According to PBEsol, Ru4FeAl5(110) surface in P4/mmm, tetragonal (6.3 Å slab) has an E_surf of 2.4 J m-2.
At the PBEsol level, the (010) surface of Rb3LaCl6 in C2/m (12.0 Å film) shows an E_surf of 0.1 J m-2.